Simulation summary

Task: estimate the r²SCAN result for SrSc4Au5 (space group P4/mmm).
Answer: interband ε2 (3 eV) 8.0 and interband ε2 (5 eV) 6.9

Q: What does r²SCAN give for VIr3 (space group Pm-3m)?
A: The interband ε2 (3 eV) is 32 and the interband ε2 (5 eV) is 10.

Q: What does r²SCAN give for V2Pt (space group Fmmm)?
A: The interband ε2 (0.5 eV) is 74, the interband ε2 (0.75 eV) is 34, the interband ε2 (1 eV) is 34, the interband ε2 (1.25 eV) is 40, the interband ε2 (1.5 eV) is 32 and the interband ε2 (2 eV) is 35.

Q: What does r²SCAN give for CaSc2Se3 (space group Immm)?
A: The interband ε2 (0.5 eV) is 5.1, the interband ε2 (0.75 eV) is 18, the interband ε2 (1 eV) is 6.5, the interband ε2 (1.25 eV) is 3.1, the interband ε2 (1.5 eV) is 2.2 and the interband ε2 (2 eV) is 1.4.

Q: What does r²SCAN give for Y2PdPt9 (space group P4/mmm)?
A: The interband ε2 (0.5 eV) is 93, the interband ε2 (0.75 eV) is 60, the interband ε2 (1 eV) is 42, the interband ε2 (1.25 eV) is 39, the interband ε2 (1.5 eV) is 29 and the interband ε2 (2 eV) is 21.

Q: What does r²SCAN give for Ba2AgAu3Ga4 (space group P-4m2)?
A: The interband ε2 (0.5 eV) is 79, the interband ε2 (0.75 eV) is 40, the interband ε2 (1 eV) is 28, the interband ε2 (1.25 eV) is 27, the interband ε2 (1.5 eV) is 26 and the interband ε2 (2 eV) is 17.

Q: What does r²SCAN give for La4YMg2 (space group R-3m)?
A: The interband ε2 (3 eV) is 7.9 and the interband ε2 (5 eV) is 3.8.

Q: What does r²SCAN give for Mg4Co7As6 (space group Im-3m)?
A: The interband ε2 (3 eV) is 12 and the interband ε2 (5 eV) is 9.1.

Q: What does r2SCAN+rVV10 give for SmGaSb2 (space group C2221)?
A: The interband ε2 (0.5 eV) is 25, the interband ε2 (0.75 eV) is 24, the interband ε2 (1 eV) is 30, the interband ε2 (1.25 eV) is 19, the interband ε2 (1.5 eV) is 17 and the interband ε2 (2 eV) is 17.

Q: What does r²SCAN give for EuTl3 (space group Pm-3m)?
A: The interband ε2 (3 eV) is 5.3 and the interband ε2 (5 eV) is 4.5.

Task: estimate the r²SCAN result for La2RhIr (space group Amm2).
Answer: interband ε2 (0.5 eV) 45, interband ε2 (0.75 eV) 42, interband ε2 (1 eV) 39, interband ε2 (1.25 eV) 39, interband ε2 (1.5 eV) 38 and interband ε2 (2 eV) 28

Task: estimate the r²SCAN result for Mg2RhGa (space group P63/mmc).
Answer: interband ε2 (0.5 eV) 38, interband ε2 (0.75 eV) 24, interband ε2 (1 eV) 19, interband ε2 (1.25 eV) 16, interband ε2 (1.5 eV) 10 and interband ε2 (2 eV) 13